When Cu₄PtCa [#187] is calculated with r²SCAN, the N(EF) with SOC is 0.29 per eV per atom and the cohesive energy including spin-orbit coupling is 4.11 eV atom⁻¹.